First-principles data

compound & space group & theory & remark & result \\
\hline
Ga1 In4 Ti5 & P4/mmm & r2SCAN & - & magnetic moment per formula unit 0.00 μB \\
Ag1 Br6 Cs1 In1 & C2 & r2SCAN+rVV10 & - & total spin moment 0.00 μB/formula unit \\
Gd1 O6 Ra2 Ta1 & Fm-3m & r2SCAN & - & net magnetic moment 7.0 μB per formula unit \\
Ti4Ge4Sb3Te & P4/nmm & r2SCAN+rVV10 & - & total magnetic moment 0.00 μB per formula unit \\
U2PN2 & P-3m1 & r2SCAN & - & total spin moment 3.0 μB per formula unit \\
Ga4 Sr1 Yb1 & P6/mmm & r2SCAN & - & total magnetic moment 0.27 μB/formula unit \\
Bi2 O5 Ti1 & Cmc21 & r2SCAN & - & total magnetic moment 0.00 μB/formula unit \\
BaFe3O4 & Cmmm & PBEsol & doubtful; another spin order may be lower & total magnetic moment per formula unit 8.05 μ_B \\
O8 Si1 Ti3 & P21/c & HSE06 & - & magnetic moment per formula unit 0.00 μB \\
Al6 Co4 Mo1 W1 & I4/mmm & PBEsol & - & net magnetic moment 0.27 μB/formula unit \\
Cs2 O2 S1 Sn1 & Cmcm & r2SCAN+rVV10 & - & magnetic moment 0.00 μB/formula unit \\
MgCdMn2O4 & Pm & PBEsol & another spin order may be lower & net magnetic moment 9.89 μB/formula unit \\